Computed values

DFT-r2SCAN predicts that CaCoIn6 [P4/mmm, #123] has a field gradient Vzz (Ca) of 1.96 ×10²¹ V/m², a field gradient's asymmetry (Ca) of 0.00, a quadrupole coupling size (Ca) of 1.93 MHz, a highest NQR line (Ca) of 0.414 MHz, a field gradient Vzz (Co) of -1.62 ×10²¹ V/m² and a field gradient's asymmetry (Co) of 0.00.
DFT-r2SCAN gives a neutral carbon vacancy defect (Vac_{C}) in ErCoC2 [Amm2, #38] (carbon-rich environment) a formation energy of 1.64 eV.
DFT-r2SCAN gives CuAu-I ordered In0.5Ga0.5As a band gap's slope at 300 K (by vibrations at a fixed lattice) of -0.16 meV/K, a band gap's zero point shift (by vibrations at a fixed lattice) of -23 meV and a band gap's shift at 300 K (by vibrations at a fixed lattice) of -59 meV.
DFT-r2SCAN gives Cu5ZnO8 [F-43m, #216] an energy above hull of 21 meV/atom, a cohesive energy of 3.90 eV/atom and a density of 6.06 g/cm³.
DFT-r2SCAN predicts that the (111) HfMnNi4 surface [F-43m, #216] has an adsorption energy of whole N2 in r2SCAN of -1.06 eV.
DFT-r2SCAN predicts that Ag2Ru2O7 [C2/m] has an electron effective mass of 5.60 m_e.
DFT-r2SCAN predicts that lithium calcium silicate [I-42m, #121] has a strongest Raman line of 816 cm-1, a strongest Raman line percent of area of 58, a strongest Raman line efficiency of 41 ×10⁻⁹ per cm per sr, a total Raman efficiency of 71 ×10⁻⁹ per cm per sr and a mean electronic permittivity of 2.90.
SevenNet-0 (machine-learned potential) gives CaInGe [C2/m, #12] a shear modulus (Hill average) of 6.52 GPa, a Young's modulus (Hill average) of 18.57 GPa, a Poisson's ratio (Hill average) of 0.424, a longitudinal speed of sound in a polycrystal of 3.150 km/s, a transverse speed of sound in a polycrystal of 1.141 km/s and an elastic Debye temperature of 131.7 K.
DFT-r2SCAN predicts that Be2(BO3)(OH) [Pbca, #61] has an elastic constant (C11) of 343 GPa, an elastic constant (C12) of 37.7 GPa, an elastic constant (C13) of 24.8 GPa, an elastic constant (C22) of 105 GPa, an elastic constant (C23) of 45.2 GPa and an elastic constant (C33) of 120 GPa.
DFT-r2SCAN predicts that NiZr2S4 [Fd-3m, #227] has a permittivity at 633 nm (ε1) of -1.1 and a permittivity at 633 nm (ε2) of 7.4.
DFT-r2SCAN predicts that La6CoGe2S14 [P3, #143] has a bulk over shear modulus of 2.00, a longitudinal sound speed of 4.82 km/s, a transverse sound speed of 2.64 km/s, a mean sound speed of 2.94 km/s, a Debye temperature of 305 K and a minimum lattice thermal conductivity of 0.68 W/(m K).
DFT-PBEsol gives SrNiIn [Pnma, #62] an elastic Debye temperature of 224.3 K.
DFT-HSE06 predicts that an aluminum vacancy defect (Vac_{Al}) in ordered Ga0.25Al0.75As [P-43m, #215] has a transition level above valence band (-2/-3) of 1.30 eV and a transition level below conduction band (-2/-3) of 0.60 eV.
r²SCAN+rVV10 gives the (210) Nb4Mn8AlSn3 surface [Pm-3m, #221] a surface energy of 1.88 J/m2.
DFT-r2SCAN predicts that Ba4TbPd3O12 [C2/m, #12] (remark: 4f levels left out) has a net moment without 4f moments of 0.99 μB per formula unit, a magnetisation without 4f moments of 0.039 T and a spin polarisation at Fermi level percent without 4f moments of -76.
DFT-r2SCAN predicts that MgAl10O16 [R3m] has a specific heat at 300 K of 0.794 J/(g K).
vdW-DF-cx predicts that Pb3In2O6 [I4/mmm, #139] has a hole mass (harmonic mean over directions) of 1.284 m_e.
r²SCAN + SOC gives holes in ordered Ga1.5Al0.5O3 [R-3, #148] a Seebeck coefficient at 600 K (doping 1e+18 per cm³) of 820 μV/K, a Seebeck coefficient at 600 K (doping 1e+19 per cm³) of 621 μV/K, a Seebeck coefficient at 600 K (doping 1e+20 per cm³) of 423 μV/K and a Seebeck coefficient at 600 K (doping 1e+21 per cm³) of 230 μV/K.
DFT-r2SCAN gives La2Ni5B4 [C2/m, #12] a plasma frequency of 2.76 eV, a rms Fermi velocity of 2.98 ×10⁵ m/s, a resistivity times mean free path of 20.7 ×10⁻¹⁶ Ω m², a lowest plasma frequency of 1.87 eV, a highest plasma frequency of 3.33 eV and a resistivity times mean free path along best axis of 15.8 ×10⁻¹⁶ Ω m².
DFT-r2SCAN predicts that InHf5S8 [C2/m, #12] has a nearest neighbours (Hf–S) of 2.52 Å and a nearest neighbours (In–S) of 3.47 Å.
DFT-r2SCAN predicts that Rh2CuIn [P4/mmm, #123] has a field gradient Vzz (In) of -2.24 ×10²¹ V/m², a field gradient's asymmetry (In) of 0.00, a quadrupole coupling size (In) of 41.8 MHz and a highest NQR line (In) of 6.97 MHz.
DFT-r2SCAN predicts that LaTm3S6 [P21/m, #11] has an elastic constant (C44) of 42.2 GPa, an elastic constant (C55) of 38.4 GPa, an elastic constant (C66) of 30.0 GPa, an elastic constant (C15) of 0.9 GPa, an elastic constant (C25) of -0.6 GPa and an elastic constant (C35) of -10.7 GPa.
r²SCAN+U gives K4ScNp3O12 [C2/m, #12] an energy above hull of 20 meV/atom and a density of 6.14 g/cm³.
DFT-r2SCAN predicts that Hf3Cu4Sn4 [I-42m, #121] has a states at Fermi level with spin-orbit coupling of 0.04 per eV per atom.